Computed values

We ran r²SCAN on SrMoN3 (space group No. 1) (at T = 600 K) and found that its median heat-carrier MFP is 13 nm, its median heat-carrier speed is 3.0 km s⁻¹ and its median lifetime of heat-carrying phonons is 4.3 ps. We ran r²SCAN on zinc oxide (space group No. 186) (at T = 300 K) and found that its median heat-carrier MFP is 78 nm, its median heat-carrier speed is 2.7 km s⁻¹ and its median lifetime of heat-carrying phonons is 31 ps. We ran r²SCAN on neodymium tantalate (space group No. 15) (at T = 600 K) and found that its median heat-carrier MFP is 6.0 nm, its median heat-carrier speed is 2.6 km s⁻¹ and its median lifetime of heat-carrying phonons is 2.4 ps. We ran r2SCAN+U on VF2 (space group P42/mnm) (at 600 K) and found that its median heat-carrier MFP is 9.0 nm, its median heat-carrier speed is 2.9 km s⁻¹ and its median lifetime of heat-carrying phonons is 2.6 ps. When MgGaRhO4 (space group No. 74) (at T = 300 K) is calculated with r²SCAN, the median heat-carrier MFP is 210 nm, the median heat-carrier speed is 3.7 km s⁻¹ and the median lifetime of heat-carrying phonons is 49 ps. When magnesium fluoride (space group No. 141) (at T = 300 K) is calculated with r²SCAN, the median heat-carrier MFP is 17 nm, the median heat-carrier speed is 3.4 km s⁻¹ and the median lifetime of heat-carrying phonons is 5.1 ps. We ran r²SCAN on Bi2O2(SO4) (space group No. 15) (at T = 300 K) and found that its median heat-carrier MFP is 2.1 nm, its median heat-carrier speed is 1.8 km s⁻¹ and its median lifetime of heat-carrying phonons is 1.9 ps. We ran r²SCAN on Y2O2(CO3) (space group Cmcm) (at 300 K) and found that its median heat-carrier MFP is 22 nm, its median heat-carrier speed is 3.4 km s⁻¹ and its median lifetime of heat-carrying phonons is 5.3 ps. We ran r²SCAN on modified spinel zinc silicate (at T = 300 K) and found that its median heat-carrier MFP is 41 nm, its median heat-carrier speed is 3.7 km s⁻¹ and its median lifetime of heat-carrying phonons is 9.5 ps. We ran r2SCAN+rVV10 on AgBiO2 (space group No. 11) (at T = 300 K) and found that its median heat-carrier MFP is 20 nm, its median heat-carrier speed is 1.7 km s⁻¹ and its median lifetime of heat-carrying phonons is 12 ps. We ran r2SCAN+rVV10 on MgCdSn2P4 (space group No. 82) (at T = 300 K) and found that its median heat-carrier MFP is 310 nm, its median heat-carrier speed is 2.3 km s⁻¹ and its median lifetime of heat-carrying phonons is 120 ps. When CdZn3Se4 (space group Amm2) (at 300 K) is calculated with r2SCAN+rVV10, the median heat-carrier MFP is 74 nm, the median heat-carrier speed is 2.0 km s⁻¹ and the median lifetime of heat-carrying phonons is 37 ps. When Y2SiO4S (space group No. 57) (at T = 600 K) is calculated with r²SCAN, the median heat-carrier MFP is 6.4 nm, the median heat-carrier speed is 3.1 km s⁻¹ and the median lifetime of heat-carrying phonons is 2.2 ps. We ran r²SCAN on barium vanadium sulfide (space group No. 9) (at T = 600 K) and found that its median heat-carrier MFP is 3.4 nm, its median heat-carrier speed is 1.9 km s⁻¹ and its median lifetime of heat-carrying phonons is 2.0 ps. When Li4Ba3As4 (space group No. 71) (at T = 300 K) is calculated with r²SCAN, the median heat-carrier MFP is 17 nm, the median heat-carrier speed is 2.0 km s⁻¹ and the median lifetime of heat-carrying phonons is 8.2 ps. When zinc chromite (space group No. 227) (at T = 300 K) is calculated with r2SCAN+U, the median heat-carrier MFP is 250 nm, the median heat-carrier speed is 3.8 km s⁻¹ and the median lifetime of heat-carrying phonons is 57 ps.